We ran PBEsol on Ac3Pt4Ge4 in C2/m and found that its magnetic moment is 0.00 μB per formula unit. We ran r2SCAN on Co4CrFeSi2 in P4/mmm and found that its magnetic moment is 10.0 μB per formula unit.